First-principles data

Ag2CdSiS4 (Pmn21), S on Cd's site
functional: r²SCAN with HSE06 band edges
unpaired electrons (charge 0): 0.00
unpaired electrons (charge -1): 1
unpaired electrons (charge -2): 0.00

GeO<sub>6</sub>Ta<sub>2</sub> (Cc), holes in the valence band
functional: HSE06 + SOC
Seebeck coefficient at 300 K (doping 1e+18 per cm³): 638 μV/K
Seebeck coefficient at 300 K (doping 1e+19 per cm³): 439 μV/K
Seebeck coefficient at 300 K (doping 1e+20 per cm³): 243 μV/K
Seebeck coefficient at 300 K (doping 1e+21 per cm³): 74 μV/K

BaO<sub>8</sub>P<sub>2</sub>Th (C2)
functional: DFT-r2SCAN
nearest neighbours (P–O): 1.51 Å
nearest neighbours (Th–O): 2.34 Å
nearest neighbours (Ba–O): 2.73 Å

ordered In<sub>0.5</sub>Ga<sub>0.5</sub>N (P-4m2), -1% biaxial strain in the (100) plane
functional: DFT-r2SCAN
lattice constant c: 4.750 Å
density: 6.661 g/cm³
mean distance to the nearest neighbour: 2.009 Å
shortest distance from In to its first shell of neighbours: 2.134 Å
longest distance from In to its first shell of neighbours: 2.137 Å
strain normal to the (100) plane: 0.711 %

Ga<sub>3</sub>Mn<sub>3</sub>V<sub>2</sub> (Immm)
functional: DFT-r2SCAN
resistivity times mean free path along worst axis: 160 ×10⁻¹⁶ Ω m²
spin polarisation of current: 25 %

ordered Sn<sub>0.5</sub>Ge<sub>0.4</sub>Si<sub>0.1</sub> (Imm2), at 6 GPa
functional: GFN1-xTB (tight binding)
lowest optical phonon at the zone centre (negative if imaginary): -40.72 cm⁻¹

Ba2InSi (Amm2)
functional: DFT-r2SCAN
electrons per atom (filled shells, Ba 5p): 6.0
band centre from the Fermi level (filled shells, Ba 5p): -14.06 eV
electrons per atom (filled shells, In 5s): 1.5
band centre from the Fermi level (filled shells, In 5s): -5.24 eV
electrons per atom (filled shells, In 5p): 2.7
band centre from the Fermi level (filled shells, In 5p): -1.75 eV

Cu2Sb-type manganese aluminum germanide, nickel substituting for germanium, 25% Ni
functional: DFT-PBEsol
lattice constant a: 3.773 Å
lattice constant c: 5.897 Å
mean distance from the doped site to its 9 nearest neighbours: 2.550 Å
change in volume per atom: -2.699 %

Ta5W (P4/mmm)
functional: HSE12+SOC
density of states within about 0.2 eV of the Fermi level: 0.868 states/eV per atom

calcium-ferrite-type CaCr<sub>2</sub>O<sub>4</sub>(100), Ca-terminated, with O beneath
functional: r²SCAN+U
surface energy: 1.75 J/m2

K3BaNb4O12 (Im-3m), double counting: following, bands: r2scan, kelvin: 600
functional: r²SCAN+DMFT at 600 K
magnetic ions' share of the states at the poorer edge of the gap by DMFT, taken as 0 if there is no gap or a wide band sets it: 0.00 %

V4W4Mo3 (C2/m)
functional: DFT-r2SCAN
nearest neighbours (V–Mo): 2.65 Å
nearest neighbours (V–V): 2.65 Å
nearest neighbours (W–Mo): 2.67 Å
nearest neighbours (W–W): 2.68 Å

Al<sub>4</sub>Cu<sub>3</sub>O<sub>12</sub>Pa (Im-3)
functional: DFT-r2SCAN
volume: 9.2 Å³/atom

Rb2SiTeSe2 (C2/m)
functional: r²SCAN+rVV10
computed least direct gap: 2.12 eV
computed band gap with spin-orbit coupling: 1.82 eV

Ca2YAl (P4mm)
functional: DFT-r2SCAN
interband ε2 (3 eV): 5.6
interband ε2 (5 eV): 3.5

pyrochlore Bi<sub>2</sub>O<sub>7</sub>Rh<sub>2</sub>(111), slab: large
functional: RPBE
adsorption energy of OH by RPBE: 0.44 eV
adsorption energy of OOH by RPBE: 3.42 eV
adsorption energy of OH less that of OOH by RPBE: -2.98 eV